DFT results

With r²SCAN, we obtain for tetragonal MgSrSi2P4 (I-4) (remark: signs depend on the cell's orientation) a Pockels coefficient (r51) of 1.08 pm/V, a Pockels coefficient (r63) of -1.04 pm/V, a Pockels coefficient (r13) of 0.48 pm/V and a Pockels coefficient (r41) of 0.06 pm/V.

Calculations on monoclinic TiPb4O6 (Cc) with r²SCAN (remark: signs depend on the cell's orientation) yield a Pockels coefficient (r53) of -0.53 pm/V, a Pockels coefficient (r42) of -0.25 pm/V, a Pockels coefficient (r51) of 0.24 pm/V and a Pockels coefficient (r21) of -0.04 pm/V.

Calculations on ε-GaTe (P-6m2) with r2SCAN and r2SCAN+rVV10 (remark: signs depend on the cell's orientation) yield a Pockels coefficient (r22) of 2.43 pm/V.

With r²SCAN, we obtain for monoclinic PtAg3F7 (Cm) (remark: signs depend on the cell's orientation) a Pockels coefficient (r31) of 3.87 pm/V, a Pockels coefficient (r53) of 2.93 pm/V, a Pockels coefficient (r33) of -2.93 pm/V, a Pockels coefficient (r51) of -2.18 pm/V, a Pockels coefficient (r13) of -1.60 pm/V and a Pockels coefficient (r62) of 1.26 pm/V.

Calculations on orthorhombic BeCdO2 (Pna21) with r²SCAN (remark: signs depend on the cell's orientation) yield a Pockels coefficient (r33) of 2.18 pm/V, a Pockels coefficient (r13) of -2.09 pm/V, a Pockels coefficient (r51) of -1.88 pm/V, a Pockels coefficient (r23) of -0.96 pm/V and a Pockels coefficient (r42) of -0.72 pm/V.

With r²SCAN, we obtain for alpha-Si3N4 (remark: signs depend on the cell's orientation) a Pockels coefficient (r51) of 0.11 pm/V, a Pockels coefficient (r13) of 0.08 pm/V, a Pockels coefficient (r33) of 0.06 pm/V and a Pockels coefficient (r11) of -0.02 pm/V.

With r²SCAN, we obtain for Ba2MgSi2O7 (P-421m) (remark: signs depend on the cell's orientation) a Pockels coefficient (r41) of 0.35 pm/V and a Pockels coefficient (r63) of 0.23 pm/V.

Calculations on monoclinic CaTeO3 (P21) with r²SCAN (remark: signs depend on the cell's orientation) yield a Pockels coefficient (r63) of 0.38 pm/V and a Pockels coefficient (r12) of 0.03 pm/V.